Compound, Space group, System, Method, Remark, Result
BaN, No. 12, -, r²SCAN+rVV10, -, energy above hull 22 meV/atom; cohesive energy 4.20 eV/atom; density 5.24 g/cm³
LiCdBi, F-43m, -, r²SCAN+rVV10, -, shear modulus 20 GPa; Young's modulus 52 GPa
NbTiO4, No. 65, -, PBEsol, -, volume 11.0 Å³ per atom
GaMgSm, No. 189, hole-type charge carriers, r²SCAN with spin–orbit coupling, "The undoped crystal's own electrons and holes change the coefficient by 10 μV/K or more up to 10²⁰ per cm³ at 300 K, up to 10²¹ at 600 K and up to 10²¹ at 900 K, and the second set's often at heavier doping and lower temperature too. Those values, of which some even have their sign reversed, hang on the overlap, and on giving electrons and holes the same relaxation time. r2SCAN can close a real gap. In the DFT code and without spin-orbit coupling, HSE06 gives these bands no gap", highest power factor over relaxation time (300 K) 2.4 ×10¹⁰ W/(m K² s); highest power factor over relaxation time (600 K) 7.2 ×10¹⁰ W/(m K² s); highest power factor over relaxation time (900 K) 7.6 ×10¹⁰ W/(m K² s)
InPtRhY, No. 216, -, r2SCAN, -, theoretical band gap with spin-orbit coupling 0.00 eV
IrGe/AlN (10-10) interface, -, -, r²SCAN with HSE06 band edges, this method failed its lab check, electron barrier 3.05 eV; hole barrier 2.55 eV
Zr2CSb, P63/mmc, -, LDA, -, lowest optical phonon at the zone centre (negative if imaginary) 82.06 cm⁻¹
Zn3AuPd4La2, No. 115, -, r2SCAN, -, states at the Fermi level per eV per atom of its element (La 5d) 0.92; states at the Fermi level per eV per atom of its element (La 4f) 0.090; states at the Fermi level per eV per atom of its element (Pd 4d) 0.15; states at the Fermi level per eV per atom of its element (Au 5d) 0.077; states at the Fermi level per eV per atom of its element (Zn 3d) 0.009
Bi(NO3)(SeO3), C2/c, -, r²SCAN with spin–orbit coupling, -, valence spin splitting 0.00 meV; valence spin splitting coefficient α 0.00 eV Å; conduction spin splitting 0.00 meV; conduction spin splitting coefficient α 0.00 eV Å
NaLi8NSe3, Pm-3m, -, r²SCAN shifted to the HSE06 gap, -, refractive index at long wavelengths 2.08; electronic permittivity 4.33; refractive index at 589 nm 2.16; Abbe number 18; onset of direct absorption at 1 per μm 3.74 eV; theoretical onset above band gap 0.57 eV
Ni16Zr6Si7, No. 225, -, r2SCAN, -, formation energy -0.79 eV per atom
ThGeO4, No. 141, at T = 300 K, r2SCAN, -, frequency below which heat is carried (50%) 58 cm-1; frequency below which heat is carried (90%) 156 cm-1